calcium gallium oxide Ca$_{2}$Ga$_{2}$O$_{5}$ in Ima2 | r2SCAN | average linear thermal expansivity at T = 300 K 10.5 ×10⁻⁶ K⁻¹ | fully quasi-harmonic thermal expansion coefficient at 300 K 11.2 ×10⁻⁶ K⁻¹ | average Gruneisen parameter at 300 K 1.63 | (∂P/∂T)_V at 300 K 4.4 MPa/K | ZPE-induced relative change in equilibrium volume 0.84 % of volume | equilibrium volume at 300 K 12.24 Å³/atom
Mn in I-43m | r2SCAN | average linear thermal expansivity at T = 300 K 17.9 ×10⁻⁶ K⁻¹ | average linear thermal expansion coefficient between 300 and 1000 K 18.6 ×10⁻⁶ K⁻¹ | fully quasi-harmonic thermal expansion coefficient at 300 K 19.1 ×10⁻⁶ K⁻¹ | electronic part of the thermal expansion -0.1 ×10⁻⁶ K⁻¹ | average Gruneisen parameter at 300 K 1.22 | (∂P/∂T)_V at 300 K 3.4 MPa/K [observed: linear thermal expansion coefficient 22 10⁻⁶/K (cubic (complex), 298 K), Grüneisen parameter 2.42 (derived from expansion, compressibility and heat capacity)]
yttrium gold silicide YAu$_{2}$Si$_{2}$ in I4/mmm | r2SCAN | average linear thermal expansivity at T = 300 K 14.5 ×10⁻⁶ K⁻¹ | fully quasi-harmonic thermal expansion coefficient at 300 K 16.1 ×10⁻⁶ K⁻¹ | electronic part of the thermal expansion 0.1 ×10⁻⁶ K⁻¹ | average Gruneisen parameter at 300 K 2.54 | (∂P/∂T)_V at 300 K 5.3 MPa/K | ZPE-induced relative change in equilibrium volume 0.47 % of volume
SrN2 in I4/mmm | r2SCAN | average linear thermal expansivity at T = 300 K 17.9 ×10⁻⁶ K⁻¹ | fully quasi-harmonic thermal expansion coefficient at 300 K 19.8 ×10⁻⁶ K⁻¹ | electronic part of the thermal expansion -0.2 ×10⁻⁶ K⁻¹ | average Gruneisen parameter at 300 K 1.71 | (∂P/∂T)_V at 300 K 3.7 MPa/K | ZPE-induced relative change in equilibrium volume 0.99 % of volume
yttrium cadmium germanide Y$_{2}$CdGe$_{2}$ in P4/mbm | r2SCAN | average linear thermal expansivity at T = 300 K 13.7 ×10⁻⁶ K⁻¹ | average linear thermal expansion coefficient between 300 and 1000 K 14.0 ×10⁻⁶ K⁻¹ | fully quasi-harmonic thermal expansion coefficient at 300 K 14.8 ×10⁻⁶ K⁻¹ | average Gruneisen parameter at 300 K 1.80 | (∂P/∂T)_V at 300 K 3.2 MPa/K | ZPE-induced relative change in equilibrium volume 0.40 % of volume
Heusler InAg$_{2}$Nd | r2SCAN | average linear thermal expansivity at T = 300 K 18.1 ×10⁻⁶ K⁻¹ | fully quasi-harmonic thermal expansion coefficient at 300 K 21.0 ×10⁻⁶ K⁻¹ | electronic part of the thermal expansion 0.1 ×10⁻⁶ K⁻¹ | average Gruneisen parameter at 300 K 2.28 | (∂P/∂T)_V at 300 K 4.2 MPa/K | ZPE-induced relative change in equilibrium volume 0.34 % of volume
CaCuO2 in P4/mmm | r2SCAN | average linear thermal expansivity at T = 300 K 13.6 ×10⁻⁶ K⁻¹ | fully quasi-harmonic thermal expansion coefficient at 300 K 14.8 ×10⁻⁶ K⁻¹ | average Gruneisen parameter at 300 K 1.69 | (∂P/∂T)_V at 300 K 5.0 MPa/K | ZPE-induced relative change in equilibrium volume 0.94 % of volume | equilibrium volume at 300 K 11.83 Å³/atom
aluminum fluoride AlF$_{3}$ in Cmcm | r2SCAN | average linear thermal expansivity at T = 300 K 11.1 ×10⁻⁶ K⁻¹ | average linear thermal expansion coefficient between 300 and 1000 K 13.7 ×10⁻⁶ K⁻¹ | fully quasi-harmonic thermal expansion coefficient at 300 K 11.1 ×10⁻⁶ K⁻¹ | average Gruneisen parameter at 300 K 0.67 | (∂P/∂T)_V at 300 K 1.7 MPa/K | ZPE-induced relative change in equilibrium volume 1.31 % of volume